First-principles data

1. tetragonal HfO₂(101)/HgCdTe₂(100) [zincblende (110)] stack: r2SCAN+rVV10 with HSE06 band edges valence-band edge of HfO₂ above that of HgCdTe₂ -3.68 eV, conduction-band edge of HfO₂ above that of HgCdTe₂ 2.19 eV
2. tetragonal PbTiO₃(100)/SbI₃(011̄2) stack: r2SCAN+rVV10 with HSE06 band edges valence-band edge of PbTiO₃ above that of SbI₃ 0.17 eV, conduction-band edge of PbTiO₃ above that of SbI₃ 0.84 eV